DFT results

Co4HfNbSi4 (space group Cmmm)
functional: r²SCAN-L
ΔEf: -0.57 eV/atom

FrK2Sb (space group Fm-3m)
functional: r²SCAN+rVV10
mean Bader charge on francium atoms: 0.60 e
mean Bader charge on potassium atoms: 0.72 e
mean Bader charge on antimony atoms: -2.03 e

RhPd2AuIn4 (space group R-3m)
functional: r²SCAN
L* value: 76
color coordinate a*: 5
b*: 4
CIELAB chroma C*: 7

RbAgUTe3 (space group Cmcm)
functional: r²SCAN+rVV10
ΔEf: -0.95 eV/atom

SrZrTeO6 (space group P312), at 6 GPa
functional: HSE
calculated E_gap: 4.78 eV

Pt4AuSe8 (space group F-43m), Mössbauer signal from 197Au nuclei
functional: r²SCAN
quadrupolar splitting for Au: 0.00 mm/s

GeS on GaSe
functional: r²SCAN+rVV10 with HSE06 band edges
remark: this method failed a lab check: barrier for holes
valence band discontinuity ΔEv (positive if higher in the bottom layer): -0.881 eV

Fe2CoGa (space group F-43m)
functional: r²SCAN
plasma frequency: 6.43 eV
root mean square (RMS) electron velocity on the Fermi surface: 5.23 ×10⁵ m/s
bulk resistivity × electron mean free path: 8.25 ×10⁻¹⁶ Ω m²
spin polarization of the current: 76 %

CsTiBr3 (space group C2/m)
functional: r²SCAN+U+rVV10
principal EFG component Vzz at the Cs site: 3.03 ×10²¹ V/m²
Cs-site field-gradient asymmetry parameter: 0.16
magnitude of the Cs quadrupole coupling constant: 0.252 MHz
highest ν_NQR(Cs): 0.054 MHz

I4/mmm In(101) on F-43m InAs(111)A
functional: r²SCAN+rVV10 with HSE06 band edges
remark: this method failed a lab check: a barrier's change between two metals on one substrate
Ec − EF at the interface: -0.161 eV
EF − Ev at the interface: 0.452 eV

Fd-3m YRh2(110) on F-43m ZnS(110)
functional: r²SCAN+rVV10 with HSE06 band edges
remark: this method failed a lab check: a barrier's change between two metals on one substrate
Ec − EF at the interface: 1.60 eV
EF − Ev at the interface: 1.81 eV

Hf2Se3 (space group R-3)
functional: r²SCAN
shear modulus of elasticity: 46.9 GPa
E-modulus: 116 GPa
Poisson's coefficient ν: 0.24
density: 8.60 g/cc
bulk modulus −V(∂P/∂V): 74.0 GPa
universal elastic anisotropy index: 0.35

α-Al4SiC4, antisite carbon on the aluminum sublattice (C_Al), site 2a at 0 0 0, in the growth that favours it most
functional: r²SCAN with HSE06 band edges
remark: further charges may be stable
defect formation energy at the valence band maximum (q = +1): 1.81 eV

RhPtSb2 (space group P-3m1)
functional: r²SCAN
Rh 4d partial density of states at the Fermi level per eV per Rh atom: 0.52
Pt 5d partial density of states at the Fermi level per eV per Pt atom: 0.29
Sb 5s partial density of states at the Fermi level per eV per Sb atom: 0.064
Sb 5p partial density of states at the Fermi level per eV per Sb atom: 0.37

BeCdSi2P4 (space group I-4)
functional: r²SCAN
number of 4d electrons per cadmium atom in filled states: 9.9
centroid of the occupied Cd 4d PDOS (E_VBM = 0): -8.24 eV
number of 3p electrons per silicon atom in filled states: 2.4
number of 3p electrons per phosphorus atom in filled states: 3.9
centroid of the occupied P 3p PDOS (E_VBM = 0): -3.00 eV

4H-germanium (space group P63/mmc), substitutional antimony dopant (Sb_Ge), site 4f at 1/3 2/3 0.16
functional: HSE
(+1/0) level relative to the valence band maximum: 0.57 eV
(+1/0) level's depth below the conduction band minimum: 0.00 eV
experiment: Ge (Fd-3m): defect level below the conduction band 9.6 meV, or 0.0096 eV (for Sb, donor, approximate), defect level below the conduction band 0.01032 eV (for Sb, donor, ground state 1s(A1))